Calculations on Cd4STe3 (space group No. 8) with Stillinger-Weber (force field) yield a unit cell volume of 504.2 Å³ and a number of atoms in the cell of 16.
Calculations on Hf5O9S (space group P21/c) with r²SCAN yield a unit cell volume (Z = 4) of 718.2 Å³ and a volume per atom of 11.97 Å³.
With EAM (force field), we obtain for Au2Cu (space group No. 164) a unit cell volume of 44.58 Å³, a number of formula units Z of 1 and a volume per atom of 14.86 Å³.
Calculations on Li2Pt3B (space group No. 212) with r2SCAN+D3 yield a unit cell volume (24 atoms) of 307.4 Å³.
Calculations on Pb2SnHf3O9 (space group No. 164) with r²SCAN yield a unit cell volume (Z = 1) of 211.8 Å³ and a volume per atom of 14.12 Å³.
With PET-MAD-S 1.6 (machine-learned potential), we obtain for BaPdAu2 (space group No. 166) a unit cell volume (hexagonal axes, Z = 3) of 303.7 Å³.
With PBE+D3(BJ), we obtain for BiSbTe3 (space group No. 26) a unit cell volume (20 atoms) of 649.4 Å³.
Calculations on hcp Mg (space group P63/mmc) with PET-OMAD-S (machine-learned potential) yield a unit cell volume (2 atoms) of 44.83 Å³.
Calculations on WIrCoAl (space group No. 99) with SevenNet-0 (machine-learned potential) (remark: doubtful: it relaxed to a cell whose proportions differ from the given one's by over 8%) yield a unit cell volume (4 atoms) of 54.47 Å³ and a volume per atom of 13.62 Å³.
With PBE, we obtain for alpha-MoB2 (space group P6/mmm) a unit cell volume (3 atoms) of 26.53 Å³.
With SevenNet-0 (machine-learned potential), we obtain for K2TaNb5O16 (space group No. 1) a unit cell volume of 330.1 Å³ and a number of formula units Z of 1.
With r²SCAN, we obtain for Zr2Rh3Ir3 (space group No. 47) a unit cell volume of 122.6 Å³ and a number of atoms in the cell of 8.
Calculations on LaLu2Ga2 (space group Fmmm) with PET-OMAD-S (machine-learned potential) yield a unit cell volume of 510.6 Å³ and a number of formula units Z of 4.
With vdW-DF2, we obtain for Mo3VS8 (space group No. 25) a unit cell volume of 237.9 Å³, a number of formula units Z of 1 and a volume per atom of 19.83 Å³.
With PET-OMAD-S (machine-learned potential), we obtain for Rb4Br3Cl (space group Pm-3m) a unit cell volume of 311.3 Å³, a number of formula units Z of 1 and a volume per atom of 38.92 Å³.
Calculations on Ga2AlP3 (space group No. 9) with r²SCAN yield a unit cell volume of 487.8 Å³ and a number of formula units Z of 4.